DFT results

Formula	Space group	Method	Result
ordered AlAs<sub>0.5</sub>Sb<sub>0.5</sub>	R3m	DFT (LDA)	unit cell volume (hexagonal axes) 306.6 Å³; number of atoms in the cell 12; volume per atom 25.55 Å³
Fe<sub>7</sub>Ru intermetallic	Fm-3m	HSE12s	cell volume 435.4 Å³; number of formula units Z 4; volume per atom 13.61 Å³
HgAsSb	P3m1	AM05	volume of the conventional unit cell 75.22 Å³; number of formula units Z 1; volume per atom 25.07 Å³
Cu<sub>3</sub>Pt<sub>3</sub>NiSn intermetallic	Amm2	SevenNet-l3i5 (machine-learned potential)	conventional cell volume 231.3 Å³; number of formula units Z 2